Simulation summary

* Na3MnSiO4(CO3) (P21/m): r²SCAN+U NN C–O separation 1.27 Å, NN Si–O separation 1.60 Å, NN Mn–O separation 1.88 Å, NN Na–O separation 2.21 Å
* orthorhombic Ir$_{2}$Nb$_{3}$V$_{3}$ (Pmm2): r²SCAN NN Nb–V separation 2.45 Å, V–V nearest-neighbor distance 2.46 Å, Nb–Nb nearest-neighbor distance 2.49 Å, NN V–Ir separation 2.73 Å, NN Nb–Ir separation 2.75 Å
* BaSr10Ca2 (Fmmm): r²SCAN Ca–Ca nearest-neighbor distance 3.88 Å, Sr–Sr nearest-neighbor distance 3.88 Å, NN Sr–Ca separation 3.98 Å, NN Ba–Sr separation 4.89 Å
* CaTiPd2 (P4/mmm): r²SCAN NN Ti–Pd separation 2.68 Å, NN Ca–Pd separation 3.15 Å